compound & space group & theory & remark & result \\
\hline
Rh$_{3}$Si$_{5}$ & P2$_{1}$/c & r2SCAN & - & net magnetic moment per formula unit 0.00 μB \\
pyrite-type PtBi$_{2}$ & - & r2SCAN+rVV10 & - & magnetic moment 0.00 μB/formula unit \\
Ru3Ga & P63/mmc & PBEsol & - & total spin moment 0.00 μB per formula unit \\
filled skutterudite SrFe$_{4}$Sb$_{12}$ & - & PBE & other calculations of this phase find no net moment & total magnetic moment 1.97 μB/formula unit \\
CoNi & Pmma & r2SCAN & - & net moment 2.65 μB per formula unit \\
Ca2YFe6P6 & I4/mmm & r2SCAN & - & magnetic moment per formula unit 0.00 μB \\
MgCrBr$_{6}$ & R-3 & HSE06 & another spin order may be lower & total magnetic moment 2.0 μB per formula unit \\
NiWO$_{4}$ & P2/c & r2SCAN+rVV10 & not the ground state & net moment 2.00 μB per formula unit \\
berthierite (FeSb2S4) & Pnma & rVV10 & - & magnetic moment 0.00 μB/formula unit \\
ZnBe$_{3}$Se$_{4}$ & Pmn2$_{1}$ & r2SCAN+rVV10 & - & magnetic moment 0.00 μB/formula unit \\
BiFeO$_{3}$ & R3m & PBE+U & other calculations of this phase find no net moment & net magnetic moment 5.0 μB/formula unit \\
Co$_{2}$Al$_{5}$ & P6$_{3}$/mmc & LAK & - & magnetic moment 0.00 μB per formula unit \\
TaSbO$_{4}$ & Pnna & r2SCAN & - & magnetic moment 0.00 μB/formula unit \\
Cu$_{4}$O$_{3}$(O$_{2}$) & C2/c & r2SCAN+U & - & magnetic moment 0.00 μB/formula unit \\
Ga$_{3}$N$_{2}$ & P-3m1 & r2SCAN & - & net moment per formula unit 0.00 μB \\
LiCaSb & P4/nmm & r2SCAN & - & net magnetic moment 0.00 μB per formula unit \\
CaSbAs$_{2}$ & P-1 & r2SCAN+rVV10 & - & magnetic moment per formula unit 0.00 μB \\
CrCdGaF$_{6}$ & P312 & DD-RSH-CAM & another spin order may be lower & net moment 3.00 μB/formula unit \\
Ni$_{3}$TeO$_{6}$ & R3 & PBEsol & other calculations of this phase find no net moment & total magnetic moment 2.0 μB/formula unit \\
Rb2KOsO4 & I4/mmm & r2SCAN & - & magnetic moment 0.00 μB per formula unit \\
AuMnO$_{2}$ & R-3m & PBEsol & another spin order may be lower & total magnetic moment per formula unit 3.98 μB \\
Mn4GeC2As & P-6m2 & LDA & other calculations of this phase find no net moment & net moment 5.22 μB per formula unit \\
EuFe$_{2}$As$_{2}$ & I4/mmm & PBEsol & other calculations of this phase find no net moment & total spin moment 6.84 μB/formula unit \\
BiTeS & C2/m & r2SCAN+rVV10 & - & net moment per formula unit 0.00 μB \\